Computed values

MgIrNbO6 in No. 102
functional: DFT (r2SCAN)
ΔE to next VB (same spin): 0.00 eV

MnNiIrPt in No. 47
functional: DFT (r2SCAN)
remark: without LO-TO splitting
ω_max(Γ): 247 cm-1